DFT results

Q: What does r2SCAN give for hexagonal CsLiS (space group P6_3/mmc)?
A: The cell volume V is 167.0 Å³ and the number of formula units Z is 2.

Task: estimate the RPBE result for trigonal O4SiSn (space group P-3m1).
Answer: cell volume V 271.7 Å³ and number of formula units Z 2

Task: estimate the r2SCAN result for sinhalite (AlBMgO4).
Answer: unit cell volume 242.2 Å³, number of formula units Z 4 and volume per atom 8.650 Å³

Task: estimate the r2SCAN result for triclinic B2H2In2K2O18P4 (space group P-1).
Answer: unit cell volume 360.9 Å³ and number of formula units Z 1

Q: What does PBEsol give for IrGe (space group Pnma)?
A: The conventional cell volume (8 atoms) is 123.7 Å³.

Q: What does PBEsol give for GeTiO4 (space group P-3m1)?
A: The cell volume V (24 atoms) is 549.4 Å³.

Q: What does r2SCAN+rVV10 give for cubic Ag6Br8Pb (space group Fm-3m)?
A: The volume of the conventional unit cell is 1529 Å³ and the number of formula units Z is 4.

Q: What does MACE-MPA-0 (machine-learned potential) give for trigonal CdO6SnTe (space group P312)?
A: The volume of the unit cell (Z = 1) is 121.2 Å³.